Simulation summary

crystal  space group  method  largest electrons' part of the Pockels coefficient [pm/V]
Ga<sub>5</sub>PdLa<sub>3</sub>O<sub>14</sub>  P321, #150  DFT-r2SCAN  0.85
GaNb(PO4)2(SO4)  Cc  DFT-r2SCAN  1.56